Computed values

PBEsol predicts that Cu2Sb (P6_3/mmc, #194) has a cell volume of 97.87 Å³ and a number of atoms in the cell of 6.
r2SCAN gives GaMnCo2 (P4/mmm, #123) a cell volume (Z = 1) of 47.28 Å³.
r²SCAN+rVV10 gives TiHf2N (Immm, #71) a volume of the conventional unit cell of 128.6 Å³ and a number of atoms in the cell of 8.
PBE predicts that Tl3AsSe3 (R3m, #160) has a unit cell volume (hexagonal axes) of 665.5 Å³, a number of atoms in the cell of 21 and a volume per atom of 31.69 Å³.
HSE06+D3(BJ) predicts that Sb2N4SeS3 (Cm, #8) has a conventional cell volume of 455.8 Å³ and a number of atoms in the cell of 20.
SevenNet-l3i5 (machine-learned potential) predicts that In8CdNi (C222, #21) has a conventional cell volume (Z = 2) of 504.0 Å³.
r²SCAN+D3(BJ) predicts that CdRb2FCl3 (Immm, #71) has a volume of the conventional unit cell of 379.0 Å³ and a number of atoms in the cell of 14.
r2SCAN predicts that Ga5Ni2Mg (Immm, #71) has a cell volume V (Z = 2) of 248.5 Å³.
r²SCAN+rVV10 gives C10H12CuN4O6 (P-1, #2) a unit cell volume of 590.0 Å³ and a number of formula units Z of 2.
PBE+D3 predicts that Sn2BaS5 (Pccn, #56) has a cell volume of 800.0 Å³ and a number of atoms in the cell of 32.
PET-MAD-S 1.6 (machine-learned potential) predicts that TaSiGe2 (P3m1, #156) has a unit-cell volume of 271.4 Å³ and a number of atoms in the cell of 12.
r²SCAN+rVV10 gives CoNbAs2 (P6_3/mmc, #194) a cell volume of 123.3 Å³ and a number of atoms in the cell of 8.
PBEsol gives Hf4GeC2S (P-6m2, #187) a unit-cell volume of 120.1 Å³ and a number of atoms in the cell of 8.
r2SCAN predicts that Lu2MnPt2 (C2/c) has a volume of the unit cell (Z = 4) of 398.2 Å³ and a volume per atom of 19.91 Å³.
LDA gives CdGaAsS (R3m) a unit cell volume (hexagonal axes) of 275.4 Å³ and a number of atoms in the cell of 12.
PBE gives Sn2Co3S2 (R-3m, #166) a unit cell volume (hexagonal axes, 21 atoms) of 339.2 Å³ and a volume per atom of 16.15 Å³.
r2SCAN predicts that Os2NdB2 (Fddd, #70) has a cell volume V of 603.2 Å³ and a number of formula units Z of 8.
BLYP gives C15 GdFe2 (Fd-3m) a unit-cell volume (24 atoms) of 406.8 Å³.
PBEsol gives BiSnAu (P3m1, #156) a cell volume (3 atoms) of 77.61 Å³ and a volume per atom of 25.87 Å³.
PBEsol predicts that MgSn8 (I4/mmm) has a cell volume V of 463.7 Å³ and a number of atoms in the cell of 18.
SCAN gives AlRuNb (Amm2, #38) a unit cell volume of 368.3 Å³ and a number of atoms in the cell of 24.
PBE predicts that SnGe3S4 (Cmmm) has a cell volume V (16 atoms) of 340.5 Å³ and a volume per atom of 21.28 Å³.
r2SCAN gives V5NbC4 (P4/m, #83) a unit-cell volume of 97.97 Å³ and a number of formula units Z of 1.
PBEsol predicts that Hg2La (P6/mmm, #191) has a unit cell volume of 75.78 Å³ and a number of atoms in the cell of 3.